Calculations on Zr4CP3 (No. 221) with DFT (PBEsol) yield a unit cell volume (8 atoms) of 133.9 Å³.